Formula & Symmetry & Case & Method & Remark & Result \\
\hline
Mn3V2Si3O12 & P-1 & - & r2SCAN+U & - & m*$_{DOS}$ (electrons) 6.7 m_0; conduction-band effective DOS at 300 K 4.3e+20 cm⁻³; CB1–CB2 separation within the CBM spin channel 0.00 eV; ΔE from CBM to opposite-spin CBM 1.28 eV; m$_h$* 6.2 m_0; hole DOS mass m$_{dh}$ 2.9 m_0 \\
CaFeSbO5 & C2/c & neutral Ca vacancy, 32-atom cell & PBEsol+DMFT & - & maximum long-time d-shell magnetic moment in the paramagnetic phase 4.613 Bohr magnetons; largest instantaneous d-shell moment m$_{inst}$ 4.649 Bohr magnetons \\
Pa$_8$HfS$_{17}$ & C2/m & - & r2SCAN & - & site-projected magnetic moment of Hf 0.11 Bohr magnetons \\
NbCoGe & P6$_3$mc & - & PBEsol & - & elastic modulus C$_{33}$ 250.3 GPa; elastic modulus C$_{44}$ 106.8 GPa; ν (Hill average) 0.279; longitudinal wave speed c$_L$ in a polycrystal 6.064 km/s; shear sound speed (polycrystalline) 3.357 km/s; Debye characteristic temperature from elastic data 459.8 K \\
BiCdO2I & P21/m & - & r2SCAN+rVV10 & - & energy above hull (E$_{hull}$) 20 meV/atom; E$_{coh}$ 3.40 eV atom⁻¹; volumetric mass density 7.30 g/cc; E$_{form}$ (SOC) -1.103 eV atom⁻¹ \\
Ba$_2$TaO$_5$ & Pnma & - & r2SCAN & - & magnetization M 0.12 μB per atom \\
La$_2$Ir$_4$AuAs$_3$ & P$\bar{4}$m2 & - & r2SCAN & - & La 5d partial density of states at the Fermi level per eV per La atom 0.29; La 4f partial density of states at the Fermi level per eV per La atom 0.067; Ir 5d partial density of states at the Fermi level per eV per Ir atom 0.32; Au 5d partial density of states at the Fermi level per eV per Au atom 0.11; As 4s partial density of states at the Fermi level per eV per As atom 0.019; As 4p partial density of states at the Fermi level per eV per As atom 0.18 \\
CsRbAg$_6$Te$_4$ & C2/m & uniaxially strained by -0.8% along [001] & r2SCAN & doubtful: the result may have an error that comes from the set-up or the analysis & directional harmonic mean hole mass ⟨1/m$_h$*⟩⁻¹ 0.549 m_0 \\
TiO(20$\bar{1}$) (C2/m)/CdSe(110) (F$\bar{4}$3m) & - & - & r2SCAN+rVV10 & this method failed a lab check: work of separation & work of separation (WoS) 1.41 J/m² \\
monoclinic copper(II) fluoride & - & - & r2SCAN & - & constant-volume specific heat capacity at 298 K 0.625 kJ/(kg K) \\
AcBeNpN$_3$ & P2$_1$/m & - & r2SCAN & - & formation energy per atom -1.37 eV atom⁻¹ \\
Rb$_3$Tl(SeO$_4$)$_2$ & P$\bar{3}$m1 & - & HSE06 & - & calculated band gap 4.83 eV \\
NiCu$_5$Al$_2$ & P4/mmm & - & r2SCAN & - & interband ε$_2$ at 3 eV 12; interband ε$_2$ at 5 eV 8.3 \\
Zr$_2$Rh$_3$Ir$_3$ & Pmmm & - & r2SCAN & - & Zr 4d orbital occupancy per atom 3.0; occupied Zr 4d band center relative to the Fermi level -3.05 eV; Rh 4d orbital occupancy per atom 8.2; occupied Rh 4d band center relative to the Fermi level -2.68 eV; Ir 5d orbital occupancy per atom 7.9; occupied Ir 5d band center relative to the Fermi level -2.92 eV \\
La4SiAs2Se & P2/m & - & r2SCAN+rVV10 & - & formation energy per atom -1.69 eV atom⁻¹ \\
Pb$_2$HfSnO$_6$ & R3 & - & r2SCAN & - & conduction-band effective mass 0.39 m_0 \\
HfTaAlC & P$\bar{6}$m2 & - & r2SCAN & - & electronic density of states N(E$_F$) with SO coupling 0.31 per eV per atom; atomisation energy per atom including spin-orbit effects 6.88 eV atom⁻¹ \\
crystalline NbScC$_2$ on top of Al$_2$O$_3$, with 4.5 interfacial O atoms per nm² & - & - & r2SCAN & a learned potential made the glass & work function of the metal surface exposed by separating the interface 4.765 eV \\
C15 TaV$_2$ & - & - & r2SCAN & - & formation energy per atom -0.12 eV atom⁻¹ \\
CdI2-type hafnium disulfide & - & pressurized to 2 GPa & rev-vdW-DF2 & - & calculated minimum direct energy gap 1.655 eV \\
TlPaO$_3$ & Pm$\bar{3}$m & - & a search for surface states (r2SCAN) & - & calculated band gap narrowing due to unoccupied surface states 0.00 eV; calculated energy by which filled surface states extend into the bandgap 0.00 eV; calculated part of the energy gap E$_g$ taken up by surface states 0.00 eV \\
Na2BeGeS4 & I-4 & - & HLE17 & - & directional harmonic mean hole mass ⟨1/m$_h$*⟩⁻¹ 0.858 m_0 \\
PmBr$_2$F & R3m & - & r2SCAN+rVV10 & - & formation energy per atom -2.98 eV atom⁻¹ \\
CuInTe$_2$(103) (I$\bar{4}$2d) on a CuGaTe$_2$(103) (I$\bar{4}$2d) substrate, lattice match 2 & - & - & HSE06 & not checked against measurements & valence-band offset (CuInTe$_2$ minus CuGaTe$_2$) -0.03 eV; conduction-band offset (CuInTe$_2$ minus CuGaTe$_2$) -0.41 eV \\